Crystal	Space group	Case	Theory	Remark	Result
CsLi2BiI6	R-3	-	r2SCAN+rVV10 shifted to the HSE06 gap	-	E_onset (direct absorption, α = 1/μm) 3.78 eV; calculated absorption edge offset above Eg 0.10 eV; E_onset (direct absorption, α = 10/μm) 3.81 eV; direct absorption coefficient at 589 nm 0.00 per μm; maximum theoretical PV efficiency for a 0.5-micrometer-thick absorber (direct absorption only) 0.3 %
Rh5Zn2Sn	I4/mmm	-	r2SCAN	-	L* 84; CIELAB a* 0.00; CIELAB b* 1; chroma in the CIE L*a*b* colour space 1
Ca2WO5	C2	-	r2SCAN	-	optical permittivity ε_opt 3.42; ionic permittivity 5.90; index of refraction (n) 1.85; birefringence Δn 0.092; reflectance in the transparent region below the gap 0.089; electronic polarisability 12.8 Å³ per formula unit
TaCoSi2	Cmcm	-	r2SCAN	the magnetic order is undecided	magnetization M 0.05 μB/atom
Ag₆SnBi	Pmm2, no. 25	-	r2SCAN	-	Ag 4d contribution to N(EF) in states per eV per Ag atom 0.044; Sn 5s contribution to N(EF) in states per eV per Sn atom 0.055; Sn 5p contribution to N(EF) in states per eV per Sn atom 0.54; Bi 6s contribution to N(EF) in states per eV per Bi atom 0.022; Bi 6p contribution to N(EF) in states per eV per Bi atom 0.56
NaLaCu2F8	I422	-	r2SCAN+U	-	⟨V_Bader⟩(Na) 8.2 Å^3; ⟨V_Bader⟩(La) 17.4 Å^3; ⟨V_Bader⟩(Cu) 10.4 Å^3; ⟨V_Bader⟩(F) 14.1 Å^3
Cs₂ScI₅	P4/mmm, no. 123	uniaxial strain ε = -0.75% along [001]	HSE06	-	calculated energy gap 3.07 eV
TlEr3Te2	Immm	-	r2SCAN+rVV10	-	G 36 GPa; E 91 GPa
CaAu3Bi	Cmcm	-	r2SCAN	-	ε″ (interband, 3 eV) 8.3; ε″ (interband, 5 eV) 5.7
Nb4O5	P42/nmc	-	r2SCAN	-	one-dimensional r.m.s. amplitude of vibration of niobium atoms at 298 K 0.049 Å; one-dimensional r.m.s. amplitude of vibration of oxygen atoms at 298 K 0.065 Å
WMo₃Te₂Se₆	P3m1, no. 156	holes	r2SCAN + spin-orbit coupling	The undoped crystal's own electrons and holes change the coefficient by 10 μV/K or more up to 10¹⁸ per cm³ at 600 K and up to 10²⁰ at 900 K, and the second set's often at heavier doping and lower temperature too. Those values, of which some even have their sign reversed, hang on the gap, and on giving electrons and holes the same relaxation time. r2SCAN usually makes a gap too narrow. HSE06 gives these bands a gap of 0.83 eV	thermopower at 600 K for a doping level of 1e+18 cm⁻³ 262 uV/K; thermopower at 600 K for a doping level of 1e+19 cm⁻³ 430 uV/K; thermopower at 600 K for a doping level of 1e+20 cm⁻³ 241 uV/K; thermopower at 600 K for a doping level of 1e+21 cm⁻³ 67 uV/K
CaGeSeO6	P-31c	at 300 K	r2SCAN	-	cutoff frequency for 50% of the phonon heat transport in 100 nm grains 113 cm^-1; cutoff frequency for 90% of the phonon heat transport in 100 nm grains 253 cm^-1
CsLiHfSe3	Cmcm	-	r2SCAN+rVV10	-	E(VB) − E(VB−1) 0.07 eV
TiVGe4	F222	+1.6% biaxial strain in the (001) plane	r2SCAN	-	largest Ti–ligand distance in the first coordination shell 2.886 Å; (001) out-of-plane strain -0.735 %
hexagonal V₂AlC(0001) grown on orthorhombic CuSbS₂(001)	-	-	r2SCAN+rVV10	this method failed a lab check: work of separation	work per unit area to separate the interface into two free surfaces 3.42 J m⁻²
LaBiS	P4/nmm, no. 129	-	r2SCAN+rVV10	-	bare conduction-electron plasma energy Ep 5.17 eV; minimum principal-axis bare plasma energy ħω_p,min 0.77 eV; lowest-energy plasmon 11.65 eV; solar absorptance αs (opaque) 45 %; width of the photon-energy range with hyperbolic dispersion 1.50 eV